First-principles data

[r²SCAN] TlHPO3 in P2_1/c: αh = 7.98, average ħω_LO = 30 meV
[r²SCAN] MoO3 in P-1: αh = 3.55, h⁺ polaron binding energy = 298 meV, average ħω_LO = 80 meV